{"compound": "Ag2Cu3InSn2", "space_group": "Pm, no. 6", "method": "DFT (r2SCAN)", "unit-cell volume [Å³]": 143.9, "number of formula units Z": 1}
{"compound": "Sr4La4BeAl5HfReO24", "space_group": "Cm, no. 8", "method": "DFT (r2SCAN)", "unit-cell volume [Å³]": 920.0, "number of atoms in the cell": 80}
{"compound": "Ge3Si", "space_group": "P-4m2, no. 115", "method": "GFN1-xTB (tight binding)", "unit-cell volume (4 atoms) [Å³]": 94.89, "volume per atom [Å³]": 23.72}
{"compound": "Sc16In15GaS48", "space_group": "P1, no. 1", "method": "HSE06+D3", "unit-cell volume (80 atoms) [Å³]": 1780}